Computed values

Compound  Symmetry  Functional  Remark  Result
AgCuTi  I4mm, #107  HSE12s  -  volume of the conventional unit cell 94.42 Å³; number of atoms in the cell 6; volume per atom 15.74 Å³
ordered In0.75Ga0.25Sb  I-42m, #121  r2SCAN+rVV10  -  volume of the unit cell 528.0 Å³; number of atoms in the cell 16
Mo2NbTi  Fm-3m, #225  PET-OMAD-S (machine-learned potential)  -  unit-cell volume (Z = 4) 252.8 Å³
simple cubic Ge  -  PET-OMAD-S (machine-learned potential)  -  unit cell volume 18.87 Å³; number of atoms in the cell 1
Hf3O8Zr  Amm2, #38  SevenNet-l3i5 (machine-learned potential)  -  volume of the unit cell 273.3 Å³; number of formula units Z 2; volume per atom 11.39 Å³
As4Be3Ca2Sn  R-3m, #166  r2SCAN+rVV10  -  cell volume V (hexagonal axes, Z = 6) 1178 Å³
BaCaMn2O5  P4/mmm, #123  DFT (PBEsol)  not the ground state  conventional cell volume 109.9 Å³; number of atoms in the cell 9
LaBi3Te6  R3m  HSE06 hybrid DFT  -  unit cell volume (hexagonal axes, 30 atoms) 1114 Å³
Si  Ia-3  SCC-DFTB (tight binding)  -  cell volume V (16 atoms) 296.3 Å³; volume per atom 18.52 Å³
ClK3Mo2O7  P63/mmc, #194  DFT (PBEsol)  -  unit cell volume (Z = 2) 472.0 Å³
C2VW  P-3m1, #164  LDA+SOC  -  conventional cell volume 38.64 Å³; number of formula units Z 1
BiO4V  Pmn21, #31  DFT (PBE)  -  unit cell volume (12 atoms) 210.5 Å³; volume per atom 17.54 Å³
La2Rh  Fm-3m, #225  optB88-vdW  -  volume of the unit cell 351.3 Å³; number of formula units Z 4
Ag2CaSr  P4/mmm, #123  r2SCAN meta-GGA  -  conventional cell volume 109.2 Å³; number of formula units Z 1; volume per atom 27.29 Å³
rhombohedral double perovskite Ba2IrLaO6  -  PET-OMat-S (machine-learned potential)  -  unit cell volume (hexagonal axes) 484.6 Å³; number of atoms in the cell 30
CaCo2O4  Cmcm, #63  r2SCAN+U  -  unit-cell volume 291.2 Å³; number of atoms in the cell 28
CsK2Na2H5  C2/m  DFT (PBEsol)  -  unit cell volume 422.4 Å³; number of formula units Z 2
CrO7P2  P-1, #2  r2SCAN+U  -  cell volume 240.4 Å³; number of formula units Z 2
BrInSe  P63mc, #186  PET-OMAD-S+D3(BJ) (machine-learned potential)  -  conventional cell volume (Z = 2) 157.2 Å³
CdCu4Mg3O8  Amm2, #38  SevenNet-0 (machine-learned potential)  -  cell volume V 373.5 Å³; number of formula units Z 2; volume per atom 11.67 Å³
PbTe4Zn3  Pm-3m, #221  MACE-MPA-0 (machine-learned potential)  -  unit cell volume 219.5 Å³; number of formula units Z 1
SrO2  I4/mmm  r2SCAN meta-GGA  -  volume of the unit cell 83.52 Å³; number of formula units Z 2
LiRbS2Zn  C2/c, #15  DFT (PBEsol)  -  cell volume V (Z = 4) 435.1 Å³; volume per atom 21.76 Å³
LuGaO3  P63/mmc  MACE-MPA-0+D3(BJ) (machine-learned potential)  -  volume of the conventional unit cell (Z = 2) 119.2 Å³
SiGe  I-4m2  CHGNet 0.3.0 (machine-learned potential)  -  volume of the unit cell 68.96 Å³; number of atoms in the cell 4
MgS3SeZn3  Amm2, #38  r2SCAN+rVV10  -  unit-cell volume (16 atoms) 334.2 Å³; volume per atom 20.89 Å³
AsAuO8P2  C2/m, #12  r2SCAN meta-GGA  -  unit cell volume 328.3 Å³; number of formula units Z 2
ordered Sn0.2Si0.8C  Imm2, #44  HISS  -  cell volume V 221.3 Å³; number of atoms in the cell 20
HfW5Ga2  P-4m2  SOGGA  -  volume of the unit cell 124.9 Å³; number of atoms in the cell 8
O3TaZn  P-1, #2  r2SCAN meta-GGA  -  unit cell volume (10 atoms) 136.9 Å³
MnNiY  Pmma, #51  DFT (PBEsol)  -  unit cell volume (Z = 2) 101.1 Å³
Ge3Pd2Ta  Cmcm, #63  r2SCAN meta-GGA  -  conventional cell volume (Z = 4) 388.1 Å³